{"compound": "Tl3Cr2PaS6", "space_group": "C2/m", "method": "r2SCAN", "computed band gap with spin-orbit coupling [eV]": 0.00}
{"compound": "interface between CoSn2 and β-Ga2O3(100)", "method": "r²SCAN with HSE06 band edges", "remark": "this method failed its lab check", "electron barrier [eV]": 0.88, "hole barrier [eV]": 3.30}